First-principles data

* Sc3AlN4 (space group I4/mmm), +0.5% biaxial strain in the (001) plane: PBEsol (remark: doubtful: the gap is so narrow that the bands may be inverted) electron effective mass 0.21 mₑ
* zincblende cadmium sulfide (space group F$\bar{4}$3m), biaxial ε$_∥$ = -3.6%, (001) plane: PBEsol electron effective mass 0.11 mₑ; vs experimental value: unstrained CdS (phase not stated): electron mass = 0.2 m_e (isotropic)
* InBPSb (space group R3m), biaxial ε$_∥$ = +3%, (0001) plane: PBEsol cell volume per atom 22.5 Å³ per atom
* GeSb$_2$Se$_4$ (space group R$\bar{3}$m): r²SCAN+rVV10 electron effective mass 0.19 mₑ
* sudburyite (palladium antimonide) (space group P6$_3$/mmc): PBEsol with the coupling to phonons Sommerfeld coefficient 3.09 mJ/(mol K²)
* β-cobalt, (110) facet, 4.9 Å slab: LDA net spin moment 1.71 Bohr magnetons per atom
* B2 RuTi (space group Pm$\bar{3}$m), biaxial ε$_∥$ = +2%, (110) plane: PBE lowest zone-center optical phonon frequency (negative if imaginary) 195.9 1/cm
* Pt2Al3 (space group P-3m1), -0.5% uniaxial strain along [0001]: MACE-MPA-0 (machine-learned potential) cell volume per atom 16.1 Å³ per atom
* Ni$_2$Te$_2$BrCl (space group Pmm2): r²SCAN+rVV10 largest atomic magnetic moment 0.49 μB, μ$_{0M}$ 0.00 T, abs(P(E$_F$)) 0.0 %, lowest energy among non-FM spin configurations, referenced to FM -6 meV per magnetic atom
* ZnSr$_2$TeO$_6$ (space group I4/m): r²SCAN+rVV10 calculated density 6.20 g/cm^3, energy above the convex hull of competing phases -7 meV atom⁻¹, atomization energy per atom 4.82 eV atom⁻¹
* TiHf$_2$C$_2$N (space group P3m1): PET-OMAD-S (machine-learned potential) lowest zone-center optical phonon frequency (negative if imaginary) 117.0 1/cm
* Ag2SiP2 (space group I-42d): r2SCAN net spin moment 0.00 Bohr magnetons per atom
* Al$_2$GaSbP$_2$ (space group P3m1): PET-OMat-S+D3(BJ) (machine-learned potential) E$_f$ -0.29 eV atom⁻¹
* BaO (barium oxide) (space group Cmcm): r2SCAN net spin moment 0.00 Bohr magnetons per atom
* W$_3$Nb (space group P4/mmm): LDA electronic density of states near the Fermi level (within about 0.2 eV) 0.379 states/eV per atom, Fermi velocity averaged over the Fermi surface 8.060 10⁵ m/s
* CoLiK$_2$H$_6$ (space group Fm$\bar{3}$m): HSE06 calculated band gap 4.12 eV
* YSeS (space group Cmcm): r²SCAN+rVV10, from the optical spectrum Drude plasma energy ħω_p 3.93 eV
* CdCsSb (space group P6$_3$/mmc): r²SCAN+rVV10 E$_f$ -0.52 eV atom⁻¹
* LiFeAs (space group Pnma): r2SCAN calculated density 5.03 g/cm^3, energy above the convex hull of competing phases 58 meV atom⁻¹, atomization energy per atom 3.47 eV atom⁻¹, total DOS at the Fermi energy 0.33 per eV per atom
* CmHf$_2$Ta$_2$C$_5$ (space group C2/m): r2SCAN calculated band gap 0.00 eV
* Bi2Al4O9 (space group Pbam), temperature: 300, bands: hse06, carriers: holes, doping: 19: derived from HSE06 and from r²SCAN's bands fitted to HSE06's (with spin-orbit coupling) calculated energy gap including spin-orbit interaction 3.90 eV
* AsI$_3$ (arsenic triiodide), Cd$_{As}$ in a sheet, sublattice concentration 1/8: r2SCAN (remark: doubtful: the moment doesn't fit the electron count, so bands are partly filled on this k-mesh) total spin magnetic moment of the cell 0.890 μB, maximum site-projected spin moment 0.031 μB
* AlFe$_5$VTi$_3$ (space group R$\bar{3}$m): r2SCAN E$_f$ -0.23 eV atom⁻¹
* alpha-germanium telluride, at 1.5 GPa: PBEsol relative volume change -3.039 %
* Mn$_3$GeC (space group Pm$\bar{3}$m): r2SCAN largest atomic magnetic moment 3.00 μB, μ$_{0M}$ 0.00 T, abs(P(E$_F$)) 0.0 %, lowest energy among non-FM spin configurations, referenced to FM -56.8 meV per magnetic atom
* Na$_3$YB$_2$O$_6$ (space group P2$_1$/c): r²SCAN, of the electrons alone, at long wavelengths refraction index 1.625, birefringence Δn 0.028
* hcp cadmium, at 1 GPa: MS2 electronic density of states near the Fermi level (within about 0.2 eV) 0.216 states/eV per atom, Fermi velocity averaged over the Fermi surface 14.38 10⁵ m/s
* Pb$_3$Tl$_4$Se$_5$ (space group R$\bar{3}$m): HSE06 calculated direct gap E$_g$^dir 0.61 eV
* CdSr$_3$O$_4$ (space group Pm$\bar{3}$m): PBEsol bulk modulus 101 GPa
* BN (boron nitride) (space group Fmm2), biaxial ε$_∥$ = +3%, (010) plane: GW (G0W0@PBEsol) calculated band gap 4.69 eV; vs experimental value: unstrained BN (hexagonal, P63/mmc): band gap = 5.97 eV (single crystal)
* MgAc$_2$Te$_7$ (space group Cmmm): r²SCAN+rVV10 E$_f$ -1.18 eV atom⁻¹
* MnAg$_2$I$_4$ (space group I$\bar{4}$2m): r²SCAN+U calculated band gap 2.74 eV